orthorhombic Au2 Si3 Y3 (Cmcm) | r2SCAN | volume: 20 Å3/atom